{"formula": "K2HfTaO6", "sg": "P4/mmm", "xc": "vdW-DF-C09", "unit cell volume (10 atoms) [Å³]": 134.2}
{"formula": "NbZrTa2Si2", "sg": "Fmm2", "xc": "PBEsol", "unit cell volume (24 atoms) [Å³]": 396.0}
{"formula": "KPbPSe4", "sg": "P21/m", "xc": "r2SCAN+rVV10", "unit cell volume (14 atoms) [Å³]": 400.8}
{"formula": "Ba2DyV3O11", "sg": "P21/c", "xc": "r²SCAN", "unit cell volume [Å³]": 1023, "number of atoms in the cell": 68}
{"formula": "LaBiO2Se", "sg": "I4mm", "xc": "r²SCAN", "unit cell volume (Z = 2) [Å³]": 195.7}
{"formula": "Nd2Co13Ru4", "sg": "R3m", "xc": "r²SCAN", "unit cell volume (hexagonal axes, 57 atoms) [Å³]": 796.3}
{"formula": "RhNiP", "sg": "P4/nmm", "xc": "PBEsol", "unit cell volume [Å³]": 70.09, "number of atoms in the cell": 6, "volume per atom [Å³]": 11.68}
{"formula": "PbCd2S3", "sg": "P3m1", "xc": "PBEsol", "unit cell volume (Z = 1) [Å³]": 165.9, "volume per atom [Å³]": 27.66}
{"formula": "BaBi2Te4", "sg": "I-42d", "xc": "r2SCAN+rVV10", "unit cell volume (28 atoms) [Å³]": 1004}
{"formula": "Hf2TiC3", "sg": "I4/mmm", "xc": "PBEsol", "unit cell volume [Å³]": 138.6, "number of atoms in the cell": 12}
{"formula": "SnGe2O6", "sg": "C2", "xc": "PET-OMat-S (machine-learned potential)", "unit cell volume [Å³]": 281.3, "number of atoms in the cell": 18}
{"formula": "LaRh4Sn3Sb9", "sg": "R3", "xc": "r2SCAN+rVV10", "unit cell volume (hexagonal axes, 51 atoms) [Å³]": 1210}